formula  symmetry  functional  result
CuIn5Se8  P-42m, #111  r2SCAN+rVV10 and r2SCAN  C11 50.6 GPa; C12 32.2 GPa; C13 28.7 GPa; C33 51.0 GPa; C44 25.1 GPa; C66 30.1 GPa
Bi2Cr2Ga2O9  Pbam, #55  r2SCAN+U  C44 66.9 GPa; C55 46.6 GPa; C66 85.9 GPa
Cu2ScZn4  I4/mmm, #139  DFT-r2SCAN  C11 181 GPa; C12 92.4 GPa; C13 58.0 GPa; C33 232 GPa; C44 43.9 GPa; C66 56.7 GPa
AgGaSe4Sn  I-4, #82  r2SCAN+rVV10  C16 0.6 GPa
Ag2F6PdSr  P21/c, #14  DFT-r2SCAN  C44 9.5 GPa; C55 21.4 GPa; C66 14.3 GPa; C15 18.6 GPa; C25 1.3 GPa; C35 14.1 GPa
FePd2O6  P-31m  r2SCAN+rVV10  C11 309 GPa; C12 99.4 GPa; C13 27.3 GPa; C33 46.7 GPa; C44 15.7 GPa; C15 8.4 GPa
Ga6NiRuSr2  C2/m, #12  DFT-r2SCAN  C11 120 GPa; C12 50.2 GPa; C13 62.2 GPa; C22 113 GPa; C23 67.9 GPa; C33 133 GPa
Co2Ni6Rh  C2/m  DFT-r2SCAN  C11 349 GPa; C12 181 GPa; C13 122 GPa; C22 289 GPa; C23 206 GPa; C33 336 GPa
O9PrTa3  P21/m, #11  DFT-r2SCAN  C46 -2.4 GPa
HfNiTi  Cmcm, #63  DFT-r2SCAN  C11 203 GPa; C12 119 GPa; C13 122 GPa; C22 170 GPa; C23 115 GPa; C33 207 GPa
Ta4V2C3As3  C2/c  DFT-r2SCAN  C46 0.2 GPa
ZrCr5P3  P21/m  DFT-r2SCAN  C44 122 GPa; C55 112 GPa; C66 108 GPa; C15 -2.5 GPa; C25 5.9 GPa; C35 -4.3 GPa